Computed values

Sr4Mn7As6Se2 (Cm), transition: Néel; r2SCAN linear response; Curie-Weiss temperature from linear response -1349 K
RbNiFeF6 (F-43m), transition: Curie; r2SCAN linear response; Curie-Weiss temperature from linear response -287 K; energy width of the spin-wave dispersion from a linear-response (LR) calculation 131 meV; spin-wave stiffness D from linear response 438 meV Å²